Computed values

At the r²SCAN level, Zr3AlC2 MAX phase shows a unit cell volume of 192.1 Å³ and a number of formula units Z of 2.
At the r²SCAN level, orthorhombic SrCaCuGeSi2 (Fmmm, no. 69) shows a unit cell volume (48 atoms) of 1049 Å³.
At the HSE06 level, monoclinic InSbF6 (C2/m, no. 12) (remark: doubtful: the cell may not be fully relaxed) shows a volume of the unit cell of 301.3 Å³ and a number of formula units Z of 2.
At the PET-OMat-S (machine-learned potential) level, RuCoPd2Si8 (R-3m) shows a unit cell volume (hexagonal axes, 36 atoms) of 541.2 Å³.
At the r²SCAN+rVV10 level, orthorhombic KAg2SbS4 (I222, no. 23) shows a cell volume of 394.6 Å³ and a number of atoms in the cell of 16.
According to r²SCAN, NaBiTe2 (R-3m) has a volume of the conventional unit cell (hexagonal axes, 12 atoms) of 396.0 Å³ and a volume per atom of 33.00 Å³.
According to r²SCAN+rVV10, monoclinic Pb4S2SeTe (Pm, no. 6) has a unit-cell volume of 233.8 Å³ and a number of atoms in the cell of 8.
At the r²SCAN level, La3Ga8 (Immm) shows a unit cell volume of 486.6 Å³, a number of atoms in the cell of 22 and a volume per atom of 22.12 Å³.
According to PBEsol, hcp cadmium metal has a volume of the conventional unit cell of 42.02 Å³ and a number of atoms in the cell of 2.
At the r²SCAN+rVV10 level, orthorhombic K3In2Bi3 (Cmcm, no. 63) shows a cell volume (32 atoms) of 1144 Å³.
At the r²SCAN level, monoclinic Pd3Si4 (C2/m, no. 12) shows a unit-cell volume of 220.7 Å³ and a number of formula units Z of 2.
According to SevenNet-l3i5 (machine-learned potential), tetragonal Sn3GeO8 (P-4m2, no. 115) has a volume of the unit cell of 161.0 Å³, a number of atoms in the cell of 12 and a volume per atom of 13.42 Å³.
At the MACE-MPA-0 (machine-learned potential) level, HfTi3O8 (Immm) shows a unit cell volume of 268.3 Å³ and a number of formula units Z of 2.
At the PBEsol level, B2 ErZn shows a cell volume of 43.06 Å³ and a number of atoms in the cell of 2.
At the r²SCAN level, orthorhombic Ca4RuIr3Ga2Si2 (Fmm2, no. 42) shows a unit cell volume of 983.6 Å³, a number of formula units Z of 4 and a volume per atom of 20.49 Å³.
At the SCAN level, tetragonal TaAu3 (P4/mmm, no. 123) shows a unit cell volume (4 atoms) of 67.93 Å³.
According to PBEsol, rhombohedral VTiCN (R3m, no. 160) has a unit cell volume (hexagonal axes, Z = 3) of 108.7 Å³.
At the mBEEF level, tetragonal RbKCdTe2 (I-4m2, no. 119) shows a unit-cell volume (10 atoms) of 407.1 Å³ and a volume per atom of 40.71 Å³.
At the PBE level, rhombohedral ZrSn3S8 (R-3m, no. 166) shows a unit cell volume (hexagonal axes) of 880.0 Å³ and a number of atoms in the cell of 36.
According to HSE06, LiZnSb (F-43m) has a conventional cell volume (Z = 4) of 246.8 Å³.
At the HSE06 level, rhombohedral Cd2Au3Si (R-3m, no. 166) shows a volume of the unit cell (hexagonal axes) of 332.0 Å³ and a number of atoms in the cell of 18.
At the PBEsol level, hexagonal LuAu2 (P6/mmm, no. 191) shows a volume of the conventional unit cell of 59.75 Å³, a number of formula units Z of 1 and a volume per atom of 19.92 Å³.
According to PBEsol, trigonal NbZr2SiC4 (P3m1, no. 156) has a volume of the conventional unit cell (Z = 1) of 112.5 Å³.
At the PBE0 level, shandite-type Co3Sn2S2 shows a cell volume (hexagonal axes, Z = 3) of 342.3 Å³ and a volume per atom of 16.30 Å³.